Calculations on PdNb2O6 [Immm] with HSE06 yield a calculated minimum direct band gap of 1.71 eV.